DFT results

Fe2Na4K2O5 in No. 136
functional: r2SCAN meta-GGA
average spin moment per Fe atom including induced moments: 3.89 Bohr magnetons